Formula  Space group  Functional  Computed lowest direct band-gap energy E_dir [eV]
cubic GeSr2  Fm-3m  r2SCAN  0.552